Computed values

r²SCAN predicts that SnGeSi2N4 (I-4) has a cell volume (16 atoms) of 202.9 Å³.

SevenNet-l3i5 (machine-learned potential) predicts that Si3C2Ge (Cm) has a unit cell volume of 327.4 Å³, a number of formula units Z of 4 and a volume per atom of 13.64 Å³.

r²SCAN predicts that HfAsO4F (C2/m) has a volume of the unit cell (Z = 4) of 356.3 Å³ and a volume per atom of 12.72 Å³.

r2SCAN+rVV10 gives PdIn (P6/mmm) a volume of the unit cell of 120.2 Å³ and a number of formula units Z of 3.

r2SCANh gives omeiite (OsAs2) (Pnnm) a conventional cell volume (6 atoms) of 101.2 Å³.

r²SCAN gives LaThPa8 (P4/nmm) a volume of the conventional unit cell of 533.4 Å³, a number of formula units Z of 2 and a volume per atom of 26.67 Å³.

r²SCAN predicts that Pt2AuAl (P4/mmm) has a cell volume V (4 atoms) of 61.12 Å³.

PET-MAD-S 1.6 (machine-learned potential) predicts that Cs2CaCl4 (I4/mmm) has a volume of the unit cell of 500.4 Å³ and a number of formula units Z of 2.

N12 gives FrCs3I4 (Cmmm) a unit cell volume (16 atoms) of 967.9 Å³.

HSE predicts that ordered Sn0.125Ge0.75Si0.125 (I-4) has a conventional cell volume of 382.0 Å³, a number of atoms in the cell of 16 and a volume per atom of 23.88 Å³.

GGA-PBEsol predicts that RuPd2NiGe2 (P-4m2) has a cell volume of 84.63 Å³ and a number of formula units Z of 1.

GGA-PBEsol predicts that AgCuPdSn (F-43m) has a volume of the unit cell of 254.4 Å³, a number of atoms in the cell of 16 and a volume per atom of 15.90 Å³.

r²SCAN predicts that Tl2O (R-3m) has a cell volume V (hexagonal axes) of 428.2 Å³ and a number of atoms in the cell of 18.

MACE-MPA-0 (machine-learned potential) gives MgLuNO (Pmma) a conventional cell volume of 109.5 Å³ and a number of atoms in the cell of 8.

HSEsol predicts that Cu2ZnSnTe2Se2 (C2) has a cell volume V (16 atoms) of 402.2 Å³.

GGA-PBEsol predicts that ScBiS2 (C2/c) has a unit cell volume (16 atoms) of 382.4 Å³.

LDA predicts that CaCdF4 (P4/mmm) has a unit cell volume (6 atoms) of 74.94 Å³.

r2SCAN+rVV10 gives Bi2O3 (Pnma) a unit cell volume (Z = 4) of 347.6 Å³.

r²SCAN gives Sr10MnRu4O20 (I4/mmm) a unit cell volume (70 atoms) of 950.6 Å³ and a volume per atom of 13.58 Å³.

r²SCAN predicts that YbHg2 (P6/mmm) has a conventional cell volume of 72.93 Å³ and a number of formula units Z of 1.

r²SCAN predicts that Ta5Ge (I-4) has a unit cell volume of 1718 Å³, a number of formula units Z of 16 and a volume per atom of 17.90 Å³.

r²SCAN gives ZrSi2 (I4/mmm) a unit cell volume (6 atoms) of 98.25 Å³.

r2SCAN+rVV10 gives TaNb3P4 (Cm) a volume of the conventional unit cell of 253.0 Å³ and a number of formula units Z of 2.

r²SCAN gives Mg2CuGaSe4 (Aem2) a unit cell volume (32 atoms) of 768.3 Å³ and a volume per atom of 24.01 Å³.